hybrid DFT (HSE06) gives lithium silver bismuth selenide (Li2AgBi3Se6) (space group C2/m) a theoretical least direct gap of 1.46 eV, a theoretical band gap with spin-orbit coupling of 0.54 eV and a theoretical least direct gap with spin-orbit coupling of 0.88 eV.